double perovskite Sm₂MgIrO₆ by r2SCAN meta-GGA => elastic constant C44 94.3 GPa, elastic constant C55 55.9 GPa, elastic constant C66 91.8 GPa, elastic constant C15 -8.8 GPa, elastic constant C25 -4.7 GPa, elastic constant C35 15.6 GPa
Fe₅B₆ (space group Cmmm) by r2SCAN meta-GGA => shear modulus G 163 GPa, E 397 GPa, Poisson coefficient 0.22, ρ 6.60 g/cc, bulk modulus 233 GPa, elastic anisotropy index Aᵁ 0.13
BaCoGa (space group P4/nmm) by r²SCAN+rVV10 => area-normalized exfoliation energy 30.5 meV/Å^2, exfoliation energy per atom 95 meV atom⁻¹, monolayer density of states at the Fermi level 0.65 per eV per atom, work function W of the 2D sheet 2.29 eV, monolayer thickness between outermost atomic centers 4.94 Å
LiCoRhF₆ (space group P4₂nm) by r²SCAN+U => ΔE_hull 0.0 meV atom⁻¹, ρ 4.66 g/cc